First-principles data

* ZrSHCl [R3m, No. 160]: DFT (LDA) cell volume (hexagonal axes) 192.0 Å³, number of formula units Z 3
* CaUZr22O24N16 [Pm]: r2SCANh cell volume (Z = 1) 920.3 Å³
* Y3InN4 [R-3m]: DFT-PBEsol cell volume (hexagonal axes, 24 atoms) 331.9 Å³
* Li₅Ag [P6̄2m, No. 189]: TPSS cell volume 106.9 Å³, number of atoms in the cell 6
* Nb2O5 [Pmmn]: DFT (LDA) cell volume 190.0 Å³, number of formula units Z 2
* NiCu₆Zn [P4/mmm, No. 123]: MACE-MPA-0 (machine-learned potential) cell volume 96.40 Å³, number of formula units Z 1, volume per atom 12.05 Å³
* Ga₃SiCN₃ [Pm, No. 6]: DFT-r2SCAN cell volume 88.24 Å³, number of formula units Z 1, volume per atom 11.03 Å³
* Ba₂PtZn₆Al [R3̄m, No. 166]: DFT-r2SCAN cell volume (hexagonal axes) 675.6 Å³, number of atoms in the cell 30
* TaNbO5 [P21/m]: r2SCAN+D3(BJ)-ATM cell volume 193.8 Å³, number of atoms in the cell 14
* HfMoSi [Pnma, No. 62]: SevenNet-l3i5 (machine-learned potential) cell volume 199.9 Å³, number of atoms in the cell 12, volume per atom 16.66 Å³
* Ti₃Re₂Ni [P3̄m1, No. 164]: DFT-r2SCAN cell volume (6 atoms) 86.82 Å³
* antifluorite Li₂O: r2SCAN+rVV10 cell volume (Z = 4) 95.64 Å³
* LiTiF₃ [Pm3̄m, No. 221]: DFT-r2SCAN cell volume 47.85 Å³, number of formula units Z 1, volume per atom 9.570 Å³
* BeReN2 [P63/mmc]: PET-MAD-S 1.6 (machine-learned potential) cell volume (Z = 2) 65.45 Å³
* Y₇ScIn₄N₁₂ [I4/mmm, No. 139]: MACE-MPA-0+D3(BJ) (machine-learned potential) cell volume 658.0 Å³, number of atoms in the cell 48, volume per atom 13.71 Å³
* MgPtMoO6 [P42nm]: DFT-r2SCAN cell volume 196.4 Å³, number of atoms in the cell 18, volume per atom 10.91 Å³
* Si5Se7 [C2/m]: DFT-PBEsol cell volume (24 atoms) 492.2 Å³
* ordered Mg₀.₅Zn₀.₅O [P6̄m2, No. 187]: rigid-ion Morse (force field) cell volume (4 atoms) 44.06 Å³
* Rb₄RuH₆ [R3̄c, No. 167]: DFT-r2SCAN cell volume (hexagonal axes, Z = 6) 1310 Å³
* CoNiAl₂ [Pmm2, No. 25]: DFT-PBE cell volume 49.83 Å³, number of atoms in the cell 4
* TiVO₄ [Pmn2₁, No. 31]: DFT-PBEsol cell volume 193.1 Å³, number of formula units Z 2
* BaMgAgGe₂ [I4̄m2, No. 119]: DFT-r2SCAN cell volume 236.3 Å³, number of atoms in the cell 10
* Ta2NiP2 [P63/mmc]: DFT-PBE cell volume 145.6 Å³, number of atoms in the cell 10
* Ti₆In₂O [Fm3̄m, No. 225]: DFT-PBEsol cell volume 563.2 Å³, number of formula units Z 4